DFT results

At the r2SCAN level, YPdSb₂ [#129] (remark: metallic, and in good metals electrons carry most of the heat) shows a bulk over shear modulus of 2.49, a longitudinal sound speed of 3.83 km/s, a transverse sound speed of 1.96 km/s, a mean sound speed of 2.19 km/s, a Debye temperature of 228 K and a minimum lattice thermal conductivity of 0.52 W/(m K). According to r2SCAN, Cu₂InAlSe₄ [#121] has an energy above hull of 5 meV/atom, a cohesive energy of 3.64 eV/atom and a density of 5.28 g/cm³. At the r2SCAN level, TiMnPtAl [F-43m] (at 300 K) shows a lattice thermal conductivity of 18 W/(m K), an isotopically pure lattice thermal conductivity of 18 W/(m K), a lattice thermal conductivity in 100 nm grains of 9.5 W/(m K), a lattice thermal diffusivity of 6.6 mm²/s, an isochoric heat capacity of 2.71 MJ/(m³ K) and a heat capacity weighted anharmonic linewidth percent of frequency of 0.43. At the r2SCAN level, ScIrPdB₂ [#119] shows a formation energy of -0.62 eV per atom. At the r2SCAN+rVV10 level, a film of cubic AgCl (100) on cubic GeTe (100) shows a work of separation of 0.49 J/m², a shortest distance across of 2.89 Å and an interface dipole of 0.46 eV. At the r2SCAN+rVV10 with HSE06 band edges level, the scheelite-type PbWO₄ (001)/Ir (111) interface shows an electron barrier of 2.07 eV. At the r2SCAN level, Mg6Ge2Si [Immm] shows a computed band gap of 0.43 eV. At the r2SCAN level, a (213̄0) slab of Ti₂Mn₃Ge [#194] shows a work function of 3.87 eV. According to LDA, BiSbNb₂O₈ [#82] has a mean electron effective mass of 0.90 electron masses. According to LC-ωPBE, BiAs₇S₁₂ [#6] (keeping the BiAs₇Se₁₂ lattice) has a computed band gap of 5.50 eV. According to r2SCAN, Ni₃AuSb₈ [#148] has a bulk modulus of 93 GPa. According to HSE06, AgNiGaF₆ [#163] has a computed band gap of 4.32 eV. At the r2SCAN level, the (111) surface of Ti4SnO10 [P-1] shows a surface energy of 0.93 J/m². According to r2SCAN, a (112̄1) slab of Zr₃Os₃Si₂B [#189] has a surface energy of 2.25 J/m². At the Stillinger-Weber (force field) level, Hg₄SSeTe₂ [#121] ([110] axis strained uniaxially by -1.2%) shows an energy relative to the unstrained cell of 0.572 meV/atom and a uniaxial stress, positive in tension of -0.491 GPa. At the HSE06 level, a substitutional O impurity at the N site (O_N) in 3R β-copper thiocyanate shows a transition level above valence band (+1/0) of 0.72 eV, a transition level below conduction band (+1/0) of 2.70 eV, a transition level above valence band (0/-1) of 1.58 eV and a transition level below conduction band (0/-1) of 1.84 eV. According to r2SCAN+rVV10, Li₂BaThBr₈ [#10] has a mean Bader charge (Li) of 0.91 e, a mean Bader charge (Ba) of 1.59 e, a mean Bader charge (Th) of 2.47 e and a mean Bader charge (Br) of -0.73 e. At the HSE06 level, ordered In₀.₇₅Al₀.₂₅Sb [#160] shows a formation energy of -0.23 eV per atom. According to HSE06, Y substituting for Sn in delta-AuSn [P63/mmc] (6.25% Y) has a density of states within about 0.4 eV of the Fermi level of 0.295 states/eV per atom. At the r2SCAN level, Y₄Sb₃O₁₂(AsO₄) [#5] shows a net magnetic moment of 0.00 μB per atom. According to r2SCAN, Sr₃Ga₂SbO₉ [#164] has a net magnetic moment of 0.00 μB per atom. At the HSE06 level, the Se-Cl pair (Se_S–Cl_S) in molybdenite (molybdenum(IV) sulfide) [#194] shows a net spin moment (charge +1) of 0 μB. At the HSE06@PBE level, NaSbO3 [Cmcm] (+2% uniaxial strain along [010], other dimensions held) shows a computed smallest direct gap of 2.271 eV. As measured, unstrained NaSbO3 (ilmenite, R-3) has a band gap of 3.6 eV. According to r2SCAN+rVV10, PtAuBi₂ [#164] (remark: metallic, and in good metals electrons carry most of the heat) has a bulk over shear modulus of 4.58, a longitudinal sound speed of 3.04 km/s, a transverse sound speed of 1.25 km/s, a mean sound speed of 1.41 km/s, a Debye temperature of 146 K and a minimum lattice thermal conductivity of 0.37 W/(m K).